GaSe [#186] was studied in DFT (PBE), where its unit cell volume (16 atoms) equals 459.0 Å³.

SrMgPd₂Si₂ [#164] was studied in r2SCAN meta-GGA, where its unit cell volume equals 116.4 Å³, its number of atoms in the cell equals 6 and its volume per atom equals 19.40 Å³.

Within DFT (PBEsol), CoRu₃Ni₂Ga₆ [#107] is found to have a unit cell volume (Z = 2) of 302.8 Å³ and a volume per atom of 12.62 Å³.

Within r2SCAN+U, NiAsO₃ [#1] is found to have a unit cell volume of 120.2 Å³ and a number of atoms in the cell of 10.

Within PET-MAD-S 1.6 (machine-learned potential), PbTe [#63] is found to have a unit cell volume (8 atoms) of 283.7 Å³.

TlSc₅S₆ [#164] was studied in r2SCAN meta-GGA, where its unit cell volume equals 238.6 Å³, its number of formula units Z equals 1 and its volume per atom equals 19.88 Å³.

Within DFT (PBEsol), SC16 AlAs is found to have a unit cell volume of 335.1 Å³, a number of formula units Z of 8 and a volume per atom of 20.95 Å³.

Cs2LuTa2O8 [P4/mmm] was studied in SevenNet-0 (machine-learned potential), where its unit cell volume (Z = 1) equals 230.2 Å³.

Within r2SCAN meta-GGA, NaAlSeS [#15] is found to have a unit cell volume (Z = 16) of 1476 Å³.

Rb₃Nb(O₂)₄ [#121] was studied in HSEsol, where its unit cell volume (Z = 2) equals 392.2 Å³ and its volume per atom equals 16.34 Å³.

Within PBEsol+D3(BJ), Ba₄P₂S [#227] is found to have a unit cell volume of 2195 Å³ and a number of formula units Z of 8.

In₅Ga [#12] was studied in r2SCAN meta-GGA, where its unit cell volume (Z = 2) equals 299.9 Å³ and its volume per atom equals 24.99 Å³.

BaCuAgVS₄ [#5] was studied in HSE12, where its unit cell volume (16 atoms) equals 373.2 Å³.

Within LAK, L12 Pt₃Ga is found to have a unit cell volume of 62.04 Å³, a number of formula units Z of 1 and a volume per atom of 15.51 Å³.

Within r2SCAN meta-GGA, Os₄HgSb₁₂ [#204] is found to have a unit cell volume of 832.7 Å³ and a number of atoms in the cell of 34.

Within r2SCAN meta-GGA, Mn₅Ga₂Si [#139] is found to have a unit cell volume of 205.6 Å³ and a number of formula units Z of 2.

inverse spinel NiFe2O4 [Imma] was studied in HSEsol, where its unit cell volume equals 281.4 Å³ and its number of atoms in the cell equals 28.

Within r2SCAN meta-GGA, FeCo₃C₂ [#6] is found to have a unit cell volume of 55.26 Å³, a number of atoms in the cell of 6 and a volume per atom of 9.210 Å³.

ordered K₀.₅Li₀.₅TaO₃ [#146] was studied in DFT (PBE), where its unit cell volume (hexagonal axes) equals 384.3 Å³ and its number of atoms in the cell equals 30.

Within MACE-MPA-0 (machine-learned potential), PbSnSe₃ [#38] (remark: doubtful: it relaxed to a cell whose proportions differ from the given one's by over 8%) is found to have a unit cell volume of 321.7 Å³ and a number of atoms in the cell of 10.

D019 Ni₃Sn was studied in DFT (PBE), where its unit cell volume equals 105.5 Å³ and its number of formula units Z equals 2.

CaAg₂In [#225] was studied in r2SCAN-L, where its unit cell volume equals 349.9 Å³, its number of formula units Z equals 4 and its volume per atom equals 21.87 Å³.

Ca₂MgTe₃ [#164] was studied in r2SCAN meta-GGA, where its unit cell volume equals 182.5 Å³ and its number of atoms in the cell equals 6.

NaCdAs [#187] was studied in r2SCAN meta-GGA, where its unit cell volume (3 atoms) equals 79.23 Å³ and its volume per atom equals 26.41 Å³.

Li₃Co₄Ni₂Ge₃ [#44] was studied in PET-OMat-S (machine-learned potential), where its unit cell volume equals 266.3 Å³ and its number of formula units Z equals 2.

Na₂UF₆ [#70] was studied in r2SCAN+U, where its unit cell volume equals 1286 Å³ and its number of atoms in the cell equals 72.

BaIn₂O₄ [#11] was studied in r2SCAN meta-GGA, where its unit cell volume equals 220.4 Å³, its number of atoms in the cell equals 14 and its volume per atom equals 15.74 Å³.

Within HSE06 hybrid DFT, Rh₂Ir [#62] is found to have a unit cell volume of 163.7 Å³ and a number of formula units Z of 4.

Within DFT (PBEsol), NiGe₂SeTe₂ [#139] (remark: not the ground state; doubtful) is found to have a unit cell volume (Z = 2) of 259.8 Å³ and a volume per atom of 21.65 Å³.

Ge2V2O7 [C2/c] was studied in r2SCAN+U, where its unit cell volume (Z = 4) equals 560.6 Å³.

Within PET-OMAD-S (machine-learned potential), SrZn4Sn [F-43m] is found to have a unit cell volume (24 atoms) of 479.5 Å³.

Within HSE06 hybrid DFT, Ge₂Si₁₃ [#11] is found to have a unit cell volume (30 atoms) of 623.1 Å³ and a volume per atom of 20.77 Å³.